r²SCAN with HSE06 band edges run on monoclinic gallium sesquioxide, H at an interstitial site (H_i), optimal growth conditions for forming the defect finished: formation energy (charge +1, Fermi level at VBM) = -2.18 eV, formation energy (charge 0, Fermi level at VBM) = 1.97 eV, formation energy (charge -1, Fermi level at VBM) = 6.41 eV